Simulation summary

Task: estimate the BEEF-vdW result for TiPtNiCd [I$\bar{4}$m2, tetragonal].
Answer: unit-cell volume 125.2 Å³ and number of atoms in the cell 8

Q: What does GGA-PBE give for galena (PbS) [Fm-3m]?
A: The conventional cell volume (Z = 4) is 216.0 Å³.

Task: estimate the SG4 result for W$_3$SiGe$_5$ [C2, monoclinic].
Answer: volume of the unit cell 263.4 Å³ and number of formula units Z 2

Q: What does r²SCAN give for BeWN$_2$ [P6$_3$mc, hexagonal]?
A: The unit cell volume (8 atoms) is 70.88 Å³ and the volume per atom is 8.860 Å³.

Task: estimate the GGA-PBEsol result for Sc$_3$As$_2$ [R$\bar{3}$m, rhombohedral].
Answer: volume of the unit cell (hexagonal axes) 651.5 Å³, number of formula units Z 6 and volume per atom 21.72 Å³

Task: estimate the rev-vdW-DF2 result for HgGaCl$_4$ [P$\bar{1}$, triclinic].
Answer: unit cell volume (Z = 2) 327.9 Å³ and volume per atom 27.32 Å³

Q: What does MACE-MPA-0 (machine-learned potential) give for Fe2Rh3Pt2Ni [Pmm2]?
A: The unit cell volume is 110.5 Å³ and the number of atoms in the cell is 8.

Task: estimate the r²SCAN result for Ra2PbMoO6 [I4/m].
Answer: volume of the unit cell (Z = 2) 332.2 Å³